Calculated properties

r²SCAN+rVV10 with HSE06 band edges predicts that a vacancy on the La sublattice (VLa) in SrLaAgSe₂S (Cmcm) (defect formation energy minimized over growth conditions) (remark: further charges may be stable) has a formation energy at the VBM for charge state +3 of 2.39 eV, a formation energy at the VBM for charge state +2 of 2.23 eV, a formation energy at the VBM for charge state +1 of 1.98 eV, a formation energy at the VBM for charge state 0 of 2.74 eV, a formation energy at the VBM for charge state -1 of 3.90 eV and a formation energy at the VBM for charge state -2 of 4.29 eV.

r²SCAN with HSE06 band edges predicts that an O interstitial (Oᵢ) in ErMoO₄Cl (C2/m) (defect formation energy minimized over growth conditions) has a formation energy at the VBM for charge state +2 of 1.79 eV, a formation energy at the VBM for charge state +1 of 2.31 eV, a formation energy at the VBM for charge state 0 of 3.18 eV, a formation energy at the VBM for charge state -1 of 4.93 eV and a formation energy at the VBM for charge state -2 of 6.93 eV.

r²SCAN with HSE06 band edges gives H at an interstitial site (Hᵢ) in Pr₂O₂Te (I4/mmm) (defect formation energy minimized over growth conditions) a formation energy at the VBM for charge state +1 of 0.80 eV and a formation energy at the VBM for charge state -1 of 2.77 eV.

r²SCAN with HSE06 band edges gives a Mg-for-Sm substitution in orthorhombic SmSeO₃Cl (Pnma) (in equilibrium with the phases into which the crystal would decompose) (remark: further charges may be stable) a formation energy at the VBM for charge state 0 of 2.25 eV and a formation energy at the VBM for charge state -1 of 3.73 eV.

r²SCAN+rVV10 with HSE06 band edges gives Sn on Sb's site in Ca2Sb2S5 (P21/c) (site 4e at 0.12 0.74 0.57, in the growth that favours it most) a formation energy at the VBM for charge state +1 of 0.54 eV, a formation energy at the VBM for charge state 0 of 0.73 eV and a formation energy at the VBM for charge state -1 of 1.41 eV.

r²SCAN with HSE06 band edges gives a vacancy on the Sr sublattice (VSr) in double perovskite Sr₂NdTaO₆ (defect formation energy minimized over growth conditions) a formation energy at the VBM for charge state +1 of 2.42 eV, a formation energy at the VBM for charge state -1 of 4.72 eV and a formation energy at the VBM for charge state -2 of 6.00 eV.

r²SCAN+rVV10 with HSE06 band edges gives S vacancy in RbDyS2 (R-3m) (in the growth that favours it most) (remark: further charges may be stable) a formation energy at the VBM for charge state +2 of -3.26 eV, a formation energy at the VBM for charge state +1 of -1.49 eV and a formation energy at the VBM for charge state 0 of 1.35 eV.

r²SCAN with HSE06 band edges predicts that F replacing Te (FTe) in IrSbTe (P2₁3) (defect formation energy minimized over growth conditions) (remark: further charges may be stable) has a formation energy at the VBM for charge state +1 of 1.50 eV and a formation energy at the VBM for charge state 0 of 2.74 eV.

r²SCAN with HSE06 band edges predicts that Mg on Lu's site in Lu5GaS9 (P-1) (site 2i at 0.25 0.49 0.01, in the growth that favours it most) (remark: further charges may be stable) has a formation energy at the VBM for charge state +1 of 1.79 eV, a formation energy at the VBM for charge state 0 of 1.51 eV and a formation energy at the VBM for charge state -1 of 1.83 eV.

r²SCAN+rVV10 with HSE06 band edges predicts that a Se-on-Cd antisite (SeCd) in ordered CdSe₀.₂₅S₀.₇₅ (R3m) (3a site (0, 0, 0.5), most favorable growth conditions for the defect) (remark: further charges may be stable) has a formation energy at the VBM for charge state +2 of 1.46 eV, a formation energy at the VBM for charge state +1 of 1.44 eV, a formation energy at the VBM for charge state 0 of 1.81 eV, a formation energy at the VBM for charge state -1 of 3.37 eV and a formation energy at the VBM for charge state -2 of 5.15 eV.

r²SCAN with HSE06 band edges gives O vacancy in CaIn2O4 (Fd-3m) (in the growth that favours it most) (remark: further charges may be stable) a formation energy at the VBM for charge state +2 of -3.10 eV, a formation energy at the VBM for charge state +1 of -1.00 eV and a formation energy at the VBM for charge state 0 of 1.65 eV.

r²SCAN with HSE06 band edges gives a vacancy on the N sublattice (VN) in Ca₄GeN₄ (P2₁/c) (4e site, x = 0.09, y = 0.75, z = 0.51, in the growth limit that most favours the defect) (remark: further charges may be stable) a formation energy at the VBM for charge state +3 of -2.37 eV, a formation energy at the VBM for charge state +2 of -1.91 eV, a formation energy at the VBM for charge state +1 of -1.07 eV and a formation energy at the VBM for charge state 0 of 1.36 eV.